First-principles data

- Al2Ir2MnZnZr2 (Fmm2): PBEsol conventional cell volume (Z = 8) 971.4 Å³, volume per atom 15.18 Å³
- ordered CaZnSe0.5Te1.5 (Cm): r2SCAN volume of the unit cell (16 atoms) 478.6 Å³, volume per atom 29.91 Å³
- Mn2ReTa4W (Pmm2): BEEF-vdW unit-cell volume (Z = 1) 125.4 Å³
- MoSi2Ta (Pmm2): PBEsol unit cell volume (4 atoms) 60.03 Å³
- CdSiTe4Tl2 (I-42m): PBEsol unit-cell volume 484.9 Å³, number of atoms in the cell 16
- HfO3Zn (R3c): PBEsol unit-cell volume (hexagonal axes, Z = 6) 344.5 Å³
- CoNiSi3V (I212121): PBEsol conventional cell volume 309.5 Å³, number of formula units Z 4
- InGa3Sb2As2 (Amm2): PET-OMat-S (machine-learned potential) volume of the unit cell (16 atoms) 454.7 Å³
- TlAgYCl5 (C2/c): r2SCAN+rVV10 unit-cell volume 895.0 Å³, number of atoms in the cell 32, volume per atom 27.97 Å³
- thallium thiocyanate (Pbcm): r2SCAN unit cell volume 347.5 Å³, number of atoms in the cell 16
- ScSi4Sn3 (Pm-3m): PBEsol cell volume 174.6 Å³, number of atoms in the cell 8
- double perovskite CaO6Sr2Te: r2SCAN cell volume V 279.0 Å³, number of formula units Z 2
- TaFeP (Pnma): LDA unit cell volume (12 atoms) 145.3 Å³
- Au4BaLaPd6 (Immm): HSE06 unit cell volume (24 atoms) 481.8 Å³
- CdMg3S4 (P-4m2): r2SCAN+D3(BJ)-ATM cell volume V 184.4 Å³, number of formula units Z 1
- CO8Si3 (P3m1): SevenNet-l3i5 (machine-learned potential) volume of the unit cell 183.8 Å³, number of atoms in the cell 12, volume per atom 15.32 Å³
- Co2SiZn (P4/mmm): r2SCAN volume of the unit cell 43.60 Å³, number of atoms in the cell 4
- Ga3MnRu2 (C2): r2SCAN unit cell volume (12 atoms) 168.2 Å³
- Ba2SrCa (Cmm2): PBEsol unit-cell volume 412.8 Å³, number of formula units Z 2
- Mo4ZnAlC2 (P-6m2): PBEsol unit cell volume 104.0 Å³, number of formula units Z 1
- B4CrV (Pmmm): TM (remark: doubtful) volume of the unit cell 45.77 Å³, number of atoms in the cell 6
- Be2Li2S3 (C2/c): r2SCAN unit cell volume 827.7 Å³, number of atoms in the cell 56
- lead iodide (Pnma): r2SCAN unit cell volume 549.5 Å³, number of atoms in the cell 12
- BiIn2S4 (Imma): r2SCAN+rVV10 unit cell volume (Z = 4) 717.1 Å³
- CaLa4Mg5 (P4/mmm): r2SCAN volume of the conventional unit cell 315.7 Å³, number of atoms in the cell 10, volume per atom 31.57 Å³
- CHf2Zr2 (P-3m1): HSEsol volume of the unit cell (Z = 1) 94.06 Å³, volume per atom 18.81 Å³
- CaLi2Tl (Fm-3m): r2SCAN volume of the unit cell 348.6 Å³, number of formula units Z 4, volume per atom 21.79 Å³
- Mg6Zn2GaN (P4/mmm): PET-OMat-S (machine-learned potential) unit cell volume 207.6 Å³, number of atoms in the cell 10, volume per atom 20.76 Å³
- Sn3Sb6Te11Se (Cm): r2SCAN+rVV10 volume of the conventional unit cell 1356 Å³, number of formula units Z 2, volume per atom 32.29 Å³
- MnCl3 (P3212): rVV10 (remark: not the ground state; doubtful: the cells may differ in a second way, such as a distortion that only some of them made, so their differences needn't come from the stated change) unit cell volume 555.7 Å³, number of atoms in the cell 24, volume per atom 23.15 Å³
- α-quartz silica (P3221): r2SCAN0 cell volume (Z = 3) 112.8 Å³
- IrNi3 (P4/mmm): PBEsol cell volume 45.65 Å³, number of formula units Z 1